Simulation summary

With r2SCAN meta-GGA, we obtain for Ti3Ba3H2O7 (No. 123) a cell volume V of 193.9 Å³ and a number of atoms in the cell of 15.
With r2SCAN meta-GGA, we obtain for AlGa3Ir4 (No. 123) a unit-cell volume of 109.9 Å³ and a number of formula units Z of 1.
Calculations on SnNiPd2 (No. 123) with HSE06 hybrid DFT yield a volume of the conventional unit cell (Z = 1) of 59.57 Å³ and a volume per atom of 14.89 Å³.
Calculations on Ga2CdSc2 (No. 127) with DFT (PBEsol) yield a unit cell volume (10 atoms) of 190.4 Å³.
With DFT (PBEsol), we obtain for Cd2Hg2BeS5 (No. 44) a volume of the unit cell of 449.8 Å³ and a number of formula units Z of 2.
With BEEF-vdW, we obtain for AgPtMg2 (No. 225) a unit cell volume (16 atoms) of 278.6 Å³.
With HSEsol, we obtain for SnYKS4 (No. 14) a cell volume V (56 atoms) of 1308 Å³ and a volume per atom of 23.35 Å³.
With r2SCAN meta-GGA, we obtain for zinc-blende GaP (F-43m) a unit-cell volume (8 atoms) of 164.5 Å³ and a volume per atom of 20.56 Å³.
Calculations on Zn2MgSTeSe (No. 5) with r2SCAN meta-GGA yield a unit-cell volume (24 atoms) of 591.6 Å³.
Calculations on RuTaLiSi (No. 216) with DFT (PBEsol) yield a cell volume V of 214.1 Å³ and a number of formula units Z of 4.
With r²SCAN+rVV10, we obtain for BN (No. 187) a unit-cell volume (4 atoms) of 35.24 Å³ and a volume per atom of 8.810 Å³.
Calculations on Al4Se3S2 (No. 12) with DFT (PBEsol) yield a volume of the unit cell of 347.1 Å³, a number of formula units Z of 2 and a volume per atom of 19.28 Å³.
With r2SCAN meta-GGA, we obtain for ZnNb3Zr (No. 99) a unit cell volume of 182.1 Å³ and a number of atoms in the cell of 10.
Calculations on Ir3Ga2Al (P4/mmm) with SCAN yield a volume of the unit cell of 79.67 Å³ and a number of atoms in the cell of 6.
Calculations on AlZr3O (No. 221) with r2SCAN meta-GGA yield a unit-cell volume (Z = 1) of 87.35 Å³ and a volume per atom of 17.47 Å³.
With PET-OMat-S+D3(BJ) (machine-learned potential), we obtain for In2GaAl3Sb6 (C2) a unit cell volume of 741.4 Å³, a number of formula units Z of 2 and a volume per atom of 30.89 Å³.
Calculations on double perovskite TaLa2LiO6 with DFT (PBEsol) yield a volume of the conventional unit cell of 254.1 Å³, a number of formula units Z of 2 and a volume per atom of 12.71 Å³.
With DFT (PBEsol), we obtain for Sc2AgNaTe4 (No. 123) a unit cell volume (8 atoms) of 204.6 Å³ and a volume per atom of 25.57 Å³.
With r2SCAN meta-GGA, we obtain for Sn2PdRhSr (No. 129) a conventional cell volume (10 atoms) of 226.2 Å³ and a volume per atom of 22.62 Å³.
Calculations on Ag2Cr2SnS6 (C2) with MACE-MPA-0 (machine-learned potential) yield a volume of the conventional unit cell (Z = 4) of 996.4 Å³.
With DFT (PBEsol), we obtain for V3InN4 (Pm-3m) (remark: not the ground state) a unit-cell volume of 77.57 Å³ and a number of formula units Z of 1.
Calculations on ZnRu5Sc2Si2 (No. 127) with r2SCAN meta-GGA yield a cell volume (20 atoms) of 295.2 Å³.
Calculations on AuMg2Ac (No. 63) with r2SCAN meta-GGA yield a unit cell volume of 420.6 Å³, a number of atoms in the cell of 16 and a volume per atom of 26.29 Å³.
With rVV10, we obtain for TiLi2Cl6 (No. 148) a volume of the conventional unit cell (hexagonal axes, Z = 3) of 568.6 Å³ and a volume per atom of 21.06 Å³.
Calculations on CuCrO2 (R-3m) with HSE06 hybrid DFT yield a unit cell volume (hexagonal axes, 12 atoms) of 131.0 Å³.
With r2SCAN meta-GGA, we obtain for Nb3Ta2Mo4 (P-3m1) a unit cell volume of 151.1 Å³, a number of formula units Z of 1 and a volume per atom of 16.79 Å³.
With DFT (PBEsol), we obtain for CuAu-type BiNa a conventional cell volume (2 atoms) of 55.59 Å³.
With r2SCAN meta-GGA, we obtain for Ge2SiSe4 (Pc) a cell volume of 409.2 Å³, a number of formula units Z of 2 and a volume per atom of 29.23 Å³.
With SevenNet-l3i5 (machine-learned potential), we obtain for LaLi3Sb2 (No. 164) a conventional cell volume (Z = 1) of 139.3 Å³.
With r2SCAN meta-GGA, we obtain for YTe (No. 216) a cell volume of 320.4 Å³, a number of formula units Z of 4 and a volume per atom of 40.05 Å³.
Calculations on CoCuYSrO5 (No. 99) with r²SCAN+rVV10 yield a unit cell volume of 107.7 Å³, a number of formula units Z of 1 and a volume per atom of 11.97 Å³.
With GFN1-xTB (tight binding), we obtain for hexagonal diamond Si (No. 194) a cell volume of 88.11 Å³ and a number of atoms in the cell of 4.